{"compound": "Pr2CdZn2", "space_group": "Immm", "method": "DFT-PBE", "remark": "4f moments left out", "net magnetic moment [μB per formula unit]": 0.00}
{"compound": "NbNi14Zn", "space_group": "P4/mmm", "method": "DFT (r2SCAN)", "total magnetic moment [μB per formula unit]": 6.99}
{"compound": "EuMnSe2", "space_group": "Pnma", "method": "PBE+U", "total magnetic moment [μB per formula unit]": 0.00}
{"compound": "perovskite ErFeO3", "method": "r2SCAN+D3", "remark": "in its own antiferromagnetic order; 4f moments left out", "magnetic moment [μB/formula unit]": 0.00}
{"compound": "Np2Rh2Al", "space_group": "P4/mbm", "method": "hybrid DFT (HSE06)", "remark": "another spin order may be lower", "total magnetic moment per formula unit [μB]": 7.61}
{"compound": "Fe5PtZnNi3", "space_group": "P4mm", "method": "N12", "remark": "another spin order may be lower", "net magnetic moment [μB per formula unit]": 14.47}
{"compound": "Eu2SiN2O2", "space_group": "P-3m1", "method": "DFT-PBEsol", "remark": "another spin order may be lower", "net moment per formula unit [μB]": 12.00}
{"compound": "NaCu4Cd8", "space_group": "I4/mmm", "method": "r2SCAN+rVV10", "total spin moment [μB/formula unit]": 0.00}
{"compound": "SrAg2Sn2", "space_group": "I4/mmm", "method": "DFT (r2SCAN)", "magnetic moment [μB per formula unit]": 0.00}
{"compound": "Rh5Co", "space_group": "P4/mmm", "method": "DFT (r2SCAN)", "remark": "doubtful", "magnetic moment [μB per formula unit]": 0.00}
{"compound": "CaSbO2Cl", "space_group": "Cmcm", "method": "DFT (r2SCAN)", "magnetic moment per formula unit [μB]": 0.00}
{"compound": "Sn3O4", "space_group": "C2/m", "method": "r2SCAN+rVV10", "magnetic moment [μB/formula unit]": 0.00}